- Fe₂Co₃Pt₃ (Pmmm): DFT-r2SCAN 3d-projected local density of states at the Fermi level per eV per iron atom 0.31, 3d-projected local density of states at the Fermi level per eV per cobalt atom 0.58, 5d-projected local density of states at the Fermi level per eV per platinum atom 0.21
- Mn₄ZnAlC₂ (P-6m2): DFT-r2SCAN 3d-projected local density of states at the Fermi level per eV per manganese atom 0.56, 3d-projected local density of states at the Fermi level per eV per zinc atom 0.010, 3p-projected local density of states at the Fermi level per eV per aluminum atom 0.14, 2p-projected local density of states at the Fermi level per eV per carbon atom 0.083
- Ca3Pd2Ag7 (R-3m): DFT-r2SCAN 3d-projected local density of states at the Fermi level per eV per calcium atom 0.41, 4d-projected local density of states at the Fermi level per eV per palladium atom 0.19, 4d-projected local density of states at the Fermi level per eV per silver atom 0.063
- Sr₄SnSi₃ (Pmm2): DFT-r2SCAN 4d-projected local density of states at the Fermi level per eV per strontium atom 0.38, 5s-projected local density of states at the Fermi level per eV per tin atom 0.033, 5p-projected local density of states at the Fermi level per eV per tin atom 0.20, 3p-projected local density of states at the Fermi level per eV per silicon atom 0.16
- Ba₃Zn₂Sn₂ (C2/m): DFT-r2SCAN 5d-projected local density of states at the Fermi level per eV per barium atom 0.55, 3d-projected local density of states at the Fermi level per eV per zinc atom 0.004, 5s-projected local density of states at the Fermi level per eV per tin atom 0.031, 5p-projected local density of states at the Fermi level per eV per tin atom 0.41
- Fe3RhIr12 (P4/mmm): DFT-r2SCAN 3d-projected local density of states at the Fermi level per eV per iron atom 0.53, 4d-projected local density of states at the Fermi level per eV per rhodium atom 1.00, 5d-projected local density of states at the Fermi level per eV per iridium atom 0.80
- Y₃RhIr₂In₂Sn (Amm2): DFT-r2SCAN 4d-projected local density of states at the Fermi level per eV per yttrium atom 0.70, 4d-projected local density of states at the Fermi level per eV per rhodium atom 0.49, 5d-projected local density of states at the Fermi level per eV per iridium atom 0.43, 5s-projected local density of states at the Fermi level per eV per indium atom 0.034, 5p-projected local density of states at the Fermi level per eV per indium atom 0.57, 5s-projected local density of states at the Fermi level per eV per tin atom 0.033
- La₂BiS (R-3m): r²SCAN+rVV10 5d-projected local density of states at the Fermi level per eV per lanthanum atom 0.72, 4f-projected local density of states at the Fermi level per eV per lanthanum atom 0.14, 6s-projected local density of states at the Fermi level per eV per bismuth atom 0.002, 6p-projected local density of states at the Fermi level per eV per bismuth atom 0.15, 3p-projected local density of states at the Fermi level per eV per sulfur atom 0.051
- SrIrGe (P2₁3): DFT-r2SCAN 4d-projected local density of states at the Fermi level per eV per strontium atom 0.48, 5d-projected local density of states at the Fermi level per eV per iridium atom 0.69, 4s-projected local density of states at the Fermi level per eV per germanium atom 0.048, 4p-projected local density of states at the Fermi level per eV per germanium atom 0.67
- CuInAl (P4/nmm): DFT-r2SCAN 3d-projected local density of states at the Fermi level per eV per copper atom 0.061, 5s-projected local density of states at the Fermi level per eV per indium atom 0.060, 5p-projected local density of states at the Fermi level per eV per indium atom 0.30, 3p-projected local density of states at the Fermi level per eV per aluminum atom 0.29
- MgHfZr₂N (P4/mmm): DFT-r2SCAN 5d-projected local density of states at the Fermi level per eV per hafnium atom 0.71, 4d-projected local density of states at the Fermi level per eV per zirconium atom 0.80, 2p-projected local density of states at the Fermi level per eV per nitrogen atom 0.086
- SrPd2P (Pnma): DFT-r2SCAN 4d-projected local density of states at the Fermi level per eV per strontium atom 0.23, 4d-projected local density of states at the Fermi level per eV per palladium atom 0.36, 3p-projected local density of states at the Fermi level per eV per phosphorus atom 0.62